DFT results

Mn₂IrGe (space group P4/mmm) was studied in r2SCAN meta-GGA, where its unit-cell volume (4 atoms) equals 56.28 Å³ and its volume per atom equals 14.07 Å³.

Within PET-MAD-S 1.6 (machine-learned potential), K2PbSnGeTe4 (space group Cm) is found to have a cell volume V of 629.7 Å³ and a number of formula units Z of 2.

Within DFT (PBEsol), Hf3TiC2N2 (space group P4/mmm) is found to have a volume of the unit cell of 90.53 Å³ and a number of formula units Z of 1.

MnFeNi (space group I4mm) was studied in MACE-MPA-0 (machine-learned potential), where its unit-cell volume equals 68.43 Å³, its number of formula units Z equals 2 and its volume per atom equals 11.40 Å³.

Ti₂Pd₂In (space group P4/mbm) was studied in r2SCAN meta-GGA, where its cell volume equals 169.4 Å³ and its number of formula units Z equals 2.

Within SG4, WPtNi2 (space group I-4m2) is found to have a unit cell volume (8 atoms) of 101.9 Å³.

TaSbSe5 (space group I4mm) was studied in WC, where its cell volume V (14 atoms) equals 634.2 Å³.

Within MACE-MPA-0 (machine-learned potential), BaCaSe2 (space group P63/mmc) is found to have a volume of the unit cell of 253.2 Å³ and a number of atoms in the cell of 8.

IrCd₂ (space group Fm3̄m) was studied in DFT-LDA, where its volume of the conventional unit cell equals 237.7 Å³, its number of formula units Z equals 4 and its volume per atom equals 19.81 Å³.

CuAl (space group Pm) was studied in DFT-LDA, where its volume of the conventional unit cell (8 atoms) equals 103.0 Å³ and its volume per atom equals 12.87 Å³.

Ba₄CuAu (space group P2/m) was studied in HSE06 hybrid DFT, where its cell volume V equals 253.5 Å³ and its number of atoms in the cell equals 6.

HfSiO4 (space group Fmmm) was studied in r2SCAN meta-GGA, where its unit cell volume (48 atoms) equals 1121 Å³.

Within r2SCAN meta-GGA, HfFeNi₂B₂ (space group Cmmm) is found to have a unit cell volume of 123.4 Å³, a number of atoms in the cell of 12 and a volume per atom of 10.28 Å³.

Within r²SCAN+SOC, Al₃GaSe₆ (space group Cm) is found to have a unit cell volume of 558.7 Å³ and a number of atoms in the cell of 20.

fluorite-type CoSi₂ (space group Fm3̄m) was studied in r²SCAN-L, where its volume of the unit cell equals 151.8 Å³ and its number of formula units Z equals 4.

InGaTeSe (space group P6̄m2) was studied in r²SCAN+rVV10, where its volume of the conventional unit cell equals 239.2 Å³ and its number of formula units Z equals 2.